{"compound": "Ir2Ti2Mg", "space_group": "#127", "method": "r²SCAN", "bare conduction-electron plasma energy E_p [eV]": 4.18, "lowest of the three principal unscreened plasma energies [eV]": 3.72, "ħω of the lowest plasmon [eV]": 12.57, "solar absorptance of an opaque sample [%]": 47, "visible light transmittance of a 10 nm film [%]": 19, "spectral width of the indefinite-permittivity range [eV]": 0.00}
{"compound": "Nb2PSe2", "space_group": "#194", "method": "GGA-PBEsol", "formation enthalpy [eV atom⁻¹]": -1.0}
{"compound": "G-phase Al12Mn", "method": "r²SCAN", "atomic volume [A^3/atom]": 16}
{"compound": "LaNi2Ga", "space_group": "R-3m", "method": "r²SCAN", "Ni quadrupolar coupling magnitude [MHz]": 22.0, "position of the highest-frequency peak in the nickel NQR spectrum [MHz]": 11.0, "V_zz(Ga) [×10²¹ V/m²]": 11.3, "EFG asymmetry parameter η at the Ga site": 0.00, "Ga quadrupolar coupling magnitude [MHz]": 46.8, "position of the highest-frequency peak in the gallium NQR spectrum [MHz]": 23.4}
{"compound": "MoSi2", "space_group": "#62", "method": "r²SCAN", "elastic stiffness constant C44 [GPa]": 163, "elastic stiffness constant C55 [GPa]": 170, "elastic stiffness constant C66 [GPa]": 163}
{"compound": "GdSiTe3", "space_group": "#148", "method": "r2SCAN+rVV10", "5d orbital population per Gd atom (occupied states)": 1.8, "4f orbital population per Gd atom (occupied states)": 7.1, "occupied Gd 4f band center relative to the valence band maximum [eV]": -5.02, "3p orbital population per Si atom (occupied states)": 2.5, "5s orbital population per Te atom (occupied states)": 1.8, "occupied Te 5s band center relative to the valence band maximum [eV]": -10.28}
{"compound": "MgHg2S3", "space_group": "Cmc21", "system": "interstitial H, in the growth that favours it most", "method": "r2SCAN+rVV10 with HSE06 band edges", "E_f(q = +1, E_F = E_VBM) [eV]": -0.13, "E_f(q = 0, E_F = E_VBM) [eV]": 1.61, "E_f(q = -1, E_F = E_VBM) [eV]": 3.93}
{"compound": "As2Te3", "system": "Cl substituting for Te (3-fold site) in a sheet, 4.76% Cl", "method": "r2SCAN+D3(BJ)", "remark": "doubtful", "electron work function [eV]": 4.3}
{"compound": "Sn4GaZn3Ba2", "space_group": "#115", "method": "r²SCAN", "shortest Zn–Sn distance [angstrom]": 2.68, "shortest Ga–Sn distance [angstrom]": 2.80, "shortest Ba–Zn distance [angstrom]": 3.62}
{"compound": "PuK2Cl4F2", "space_group": "#2", "method": "r2SCAN+U", "shortest Pu–F distance [angstrom]": 2.12, "shortest Pu–Cl distance [angstrom]": 2.63, "shortest K–F distance [angstrom]": 2.68}
{"compound": "HoOF", "space_group": "#166", "system": "holes in the valence band", "method": "r2SCAN+SOC", "thermoelectric power at room temperature and a carrier density of 1e+18 cm⁻³ [μV/K]": 724, "thermoelectric power at room temperature and a carrier density of 1e+19 cm⁻³ [μV/K]": 525, "thermoelectric power at room temperature and a carrier density of 1e+20 cm⁻³ [μV/K]": 327, "thermoelectric power at room temperature and a carrier density of 1e+21 cm⁻³ [μV/K]": 132}
{"compound": "Ir2NiCa2", "space_group": "#71", "method": "r²SCAN", "ρλ along the worst axis [×10⁻¹⁶ Ω m²]": 155}
{"compound": "WCoP", "space_group": "Pnma", "system": "dilute Mn solute", "method": "r²SCAN", "remark": "it replaces W", "solution energy referenced to the solute chemical potential at saturation [eV]": 0.14, "ΔV on adding the solute [Å³ per solute atom]": -0.8, "impurity magnetic moment [μ_B]": 3.5}
{"compound": "Ga2Si2S3O3", "space_group": "P1", "method": "optB88-vdW", "atomic volume [A^3/atom]": 16}
{"compound": "AgLaSrSe2S", "space_group": "#63", "method": "r2SCAN and r2SCAN+rVV10", "clamped-ion dielectric permittivity ε(∞)": 6.36, "ε_0 − ε_∞": 8.74, "refractive index (RI)": 2.52, "optical birefringence": 0.110, "below-gap reflectance": 0.187, "α_el [Å³ per formula unit]": 23.9}
{"compound": "K3InCl4", "space_group": "Cmmm", "method": "HSE", "computed band-gap energy [eV]": 4.3}
{"compound": "ordered RhIn0.5Al0.5", "space_group": "#123", "method": "r²SCAN", "N_4d(E_F) of Rh in states/(eV·Rh atom)": 0.39, "N_5s(E_F) of In in states/(eV·In atom)": 0.016, "N_5p(E_F) of In in states/(eV·In atom)": 0.18, "N_3p(E_F) of Al in states/(eV·Al atom)": 0.12}
{"compound": "Ni2La2O5", "space_group": "#84", "system": "at 300 kelvin", "method": "r2SCAN+U", "phonon thermal conductivity (κ_ph) [W/m·K]": 10, "isotope-pure lattice thermal conductivity (LTC) [W/m·K]": 10, "polycrystalline lattice thermal conductivity (100 nm grain size) [W/m·K]": 5.9, "phonon thermal diffusivity D_ph [mm²/s]": 4.0, "volumetric heat capacity at constant volume [MJ/(m³ K)]": 2.52, "anharmonic linewidth/frequency (heat-capacity-weighted, %)": 1.0}
{"compound": "SnIn2CdAs4", "space_group": "#121", "method": "GW (G0W0 from HSE06)", "computed direct band gap [eV]": 0.38, "Z(VBM)": 0.74, "quasiparticle renormalization factor Z at the CBM": 0.76}
{"compound": "Mn2BaSb2", "space_group": "#139", "method": "r2SCAN+rVV10", "hull distance [meV/atom]": 0.0, "cohesion energy [eV atom⁻¹]": 3.69, "theoretical density [g/cc]": 5.91, "spin-orbit-corrected formation energy per atom [eV atom⁻¹]": -0.742}
{"compound": "Cs2Gd2TeS3", "space_group": "P3m1", "method": "r2SCAN+rVV10", "paramagnetic Curie–Weiss temperature [K]": -9.7}
{"compound": "PtBiAgS3", "space_group": "#19", "method": "r²SCAN", "shear modulus [GPa]": 16.5, "Young's modulus of elasticity [GPa]": 43.8, "Poisson's ratio ν": 0.33, "theoretical density [g/cc]": 7.68, "modulus of hydrostatic compression [GPa]": 39.2, "universal elastic anisotropy (A_U)": 1.6}
{"compound": "Hf2CSe MAX phase (11-20) surface", "system": "thickness t = 8.5 Å", "method": "r²SCAN", "surface energy per unit area [J m⁻²]": 2.2}
{"compound": "Y2C electride", "space_group": "R-3m", "method": "PET-OMat (a learned potential that was trained on PBE), at its own relaxed structure and not DFT's", "formation enthalpy [eV atom⁻¹]": -0.3}